Computed values

crystal; method; remark; index of refraction (n) for 633 nm light
amorphous Zn37In35Si28 oxide; r2SCAN with HSE06's shift; a learned potential made the glass; 1.880
a-Ga0.53In0.25Al0.12Zn0.1O1.45; r2SCAN with HSE06's shift; a learned potential made the glass; 1.925
amorphous In68Zn32 oxide; r2SCAN with HSE06's shift; a learned potential made the glass; 2.158